lanthanum chromium iridium oxide (LaCrIrO6) (P-31c) was studied in r²SCAN+U, where its per-atom electron population of the occupied La(5d) states equals 1.0, its barycentre of the filled part of the La 5d band referenced to the valence band edge E_v equals -3.95 eV, its per-atom electron population of the occupied La(4f) states equals 0.2, its barycentre of the filled part of the La 4f band referenced to the valence band edge E_v equals -2.67 eV, its per-atom electron population of the occupied Cr(3d) states equals 4.0 and its barycentre of the filled part of the Cr 3d band referenced to the valence band edge E_v equals -2.48 eV.